{"formula": "Rb2AgF4", "sg": "#139", "xc": "r2SCAN", "E_above_hull [meV per atom]": 4, "cohesive energy per atom [eV atom⁻¹]": 3.42, "DOS at EF [per eV per atom]": 0.13, "bare electronic specific heat coefficient γ [mJ/(mol K²)]": 2.17, "density [g/cc]": 4.43}
{"formula": "AgScSeS", "sg": "#160", "xc": "r2SCAN+rVV10, harmonic, at constant volume", "harmonic phonon specific heat Cph at 298 K using the r2SCAN functional [J/(mol K)]": 93.2}
{"formula": "Ba3Al2Sb4", "sg": "#12", "xc": "r2SCAN+rVV10", "E_above_hull [meV per atom]": 43, "cohesive energy per atom [eV atom⁻¹]": 3.72, "DOS at EF [per eV per atom]": 0.04, "bare electronic specific heat coefficient γ [mJ/(mol K²)]": 0.81, "density [g/cc]": 5.05, "heat of formation with spin-orbit effects included [eV atom⁻¹]": -0.908}
{"formula": "PdSn4", "sg": "#68", "xc": "r2SCAN", "50 K vibrational entropy [J/(mol K)]": 41.5, "100 K vibrational entropy [J/(mol K)]": 103.0, "200 K vibrational entropy [J/(mol K)]": 181.5, "298 K vibrational entropy [J/(mol K)]": 229.5, "600 K vibrational entropy [J/(mol K)]": 316.0, "1000 K vibrational entropy [J/(mol K)]": 379.5}
{"formula": "AgIn with copper occupying 2 out of 10 silver sites and gallium occupying 4 out of 10 indium sites", "xc": "r2SCAN", "remark": "it fails the test of stability", "reaction volume change ΔV/V0 (elements → compound) [%]": -5.40, "heat of formation (ΔH_form) [eV/atom]": 0.0295, "energy with respect to the most stable combination of other phases [eV/atom]": 0.089}
{"formula": "Zr5SiSb2", "sg": "I4/mcm", "xc": "r2SCAN", "E_above_hull [meV per atom]": 0.0, "cohesive energy per atom [eV atom⁻¹]": 5.64, "DOS at EF [per eV per atom]": 0.58, "bare electronic specific heat coefficient γ [mJ/(mol K²)]": 10.96, "density [g/cc]": 7.20, "heat of formation with spin-orbit effects included [eV atom⁻¹]": -0.864}
{"formula": "Ag3Zn4Ga", "sg": "#123", "xc": "r2SCAN", "E_above_hull [meV per atom]": 65, "cohesive energy per atom [eV atom⁻¹]": 2.15, "DOS at EF [per eV per atom]": 0.31, "bare electronic specific heat coefficient γ [mJ/(mol K²)]": 5.76, "density [g/cc]": 8.67}
{"formula": "Ti2VIr", "sg": "Fm-3m", "xc": "PBEsol+DMFT", "electronic specific heat coefficient [mJ/(mol K²)]": 24.864}
{"formula": "RbPuIrO6", "sg": "#12", "xc": "r2SCAN", "E_above_hull [meV per atom]": 72, "cohesive energy per atom [eV atom⁻¹]": 4.98, "DOS at EF [per eV per atom]": 0.17, "bare electronic specific heat coefficient γ [mJ/(mol K²)]": 3.60, "density [g/cc]": 7.05, "heat of formation with spin-orbit effects included [eV atom⁻¹]": -1.927}
{"formula": "Pd8Al21", "sg": "I41/a", "xc": "r2SCAN", "E_above_hull [meV per atom]": 0.0, "cohesive energy per atom [eV atom⁻¹]": 4.29, "DOS at EF [per eV per atom]": 0.23, "bare electronic specific heat coefficient γ [mJ/(mol K²)]": 16.0, "density [g/cc]": 5.23}
{"formula": "Y2MnPt7P3", "sg": "I-4m2", "xc": "r2SCAN", "E_above_hull [meV per atom]": 0.0, "cohesive energy per atom [eV atom⁻¹]": 5.79, "DOS at EF [per eV per atom]": 0.36, "bare electronic specific heat coefficient γ [mJ/(mol K²)]": 11.0, "density [g/cc]": 12.85, "heat of formation with spin-orbit effects included [eV atom⁻¹]": -1.040}
{"formula": "CuAuAl2O4", "sg": "#187", "xc": "r2SCAN", "50 K vibrational entropy [J/(mol K)]": 10.4, "100 K vibrational entropy [J/(mol K)]": 35.2, "200 K vibrational entropy [J/(mol K)]": 88.8, "298 K vibrational entropy [J/(mol K)]": 139.2, "600 K vibrational entropy [J/(mol K)]": 255.2, "1000 K vibrational entropy [J/(mol K)]": 351.2}
{"formula": "C54-titanium disilicide (TiSi2)", "xc": "r2SCAN, harmonic, at constant volume", "harmonic phonon specific heat Cph at 298 K using the r2SCAN functional [J/(mol K)]": 63.9, "experiment": "heat capacity = 65.5 J/(mol K) (298.15 K)"}
{"formula": "Hg4SeS3", "sg": "#31", "xc": "r2SCAN+rVV10", "50 K vibrational entropy [J/(mol K)]": 112.8, "100 K vibrational entropy [J/(mol K)]": 192.8, "200 K vibrational entropy [J/(mol K)]": 304.8, "298 K vibrational entropy [J/(mol K)]": 378.4, "600 K vibrational entropy [J/(mol K)]": 514.4, "1000 K vibrational entropy [J/(mol K)]": 615.2}
{"formula": "cinnabar-type mercury selenide (HgSe)", "xc": "r2SCAN+rVV10", "isochoric heat capacity CV at T = 50 K [J/(mol K)]": 28.4, "isochoric heat capacity CV at T = 100 K [J/(mol K)]": 40.0, "isochoric heat capacity CV at T = 200 K [J/(mol K)]": 46.8, "isochoric heat capacity CV at T = 298 K [J/(mol K)]": 48.4, "isochoric heat capacity CV at T = 600 K [J/(mol K)]": 49.6, "isochoric heat capacity CV at T = 1000 K [J/(mol K)]": 49.8, "experiment": "HgSe (F-43m): heat capacity = 49.8 J/(mol K) (300 K)"}
{"formula": "Hf2ZrIrAu2Ga3", "sg": "Amm2", "xc": "r2SCAN", "E_above_hull [meV per atom]": 17, "cohesive energy per atom [eV atom⁻¹]": 5.26, "DOS at EF [per eV per atom]": 0.35, "bare electronic specific heat coefficient γ [mJ/(mol K²)]": 7.47, "density [g/cc]": 12.86, "heat of formation with spin-orbit effects included [eV atom⁻¹]": -0.748}
{"formula": "MgSnO2F2", "sg": "Pmmm", "case": "element: Sn", "xc": "r2SCAN, harmonic, at constant volume", "harmonic phonon specific heat Cph at 298 K using the r2SCAN functional [J/(mol K)]": 116.4}
{"formula": "Sr2MnO3Br", "sg": "#129", "xc": "r2SCAN+U+rVV10", "E_above_hull [meV per atom]": 10, "DOS at EF [per eV per atom]": 0.13, "bare electronic specific heat coefficient γ [mJ/(mol K²)]": 2.10, "density [g/cc]": 5.11}
{"formula": "W2Mo2CrN5", "sg": "P3m1", "case": "at 15 GPa", "xc": "PBEsol+DMFT", "electronic specific heat coefficient [mJ/(mol K²)]": 22.96}
{"formula": "Ni3Cu2", "sg": "R-3m", "xc": "r2SCAN", "E_above_hull [meV per atom]": 39, "cohesive energy per atom [eV atom⁻¹]": 4.31, "DOS at EF [per eV per atom]": 1.05, "bare electronic specific heat coefficient γ [mJ/(mol K²)]": 12.30, "density [g/cc]": 9.30}
{"formula": "Lu2SiI2", "sg": "#166", "xc": "a learned potential, harmonic, at constant volume, on a structure that the potential relaxed and DFT didn't", "harmonic vibrational heat capacity at T = 298 K using a machine-learning force field (MLFF) [J/(mol K)]": 119.0}
{"formula": "SrAu6Ge4", "sg": "I-42m", "xc": "r2SCAN", "E_above_hull [meV per atom]": 127, "cohesive energy per atom [eV atom⁻¹]": 3.58, "DOS at EF [per eV per atom]": 0.24, "bare electronic specific heat coefficient γ [mJ/(mol K²)]": 6.2, "density [g/cc]": 11.21, "heat of formation with spin-orbit effects included [eV atom⁻¹]": -0.147}
{"formula": "Mn3FeAl4", "sg": "P4/mmm", "xc": "r2SCAN", "E_above_hull [meV per atom]": 14, "cohesive energy per atom [eV atom⁻¹]": 3.88, "DOS at EF [per eV per atom]": 0.49, "bare electronic specific heat coefficient γ [mJ/(mol K²)]": 9.12, "density [g/cc]": 5.01}
{"formula": "Lu2HfO5", "sg": "#62", "xc": "r2SCAN, harmonic, at constant volume", "harmonic phonon specific heat Cph at 298 K using the r2SCAN functional [J/(mol K)]": 158.4}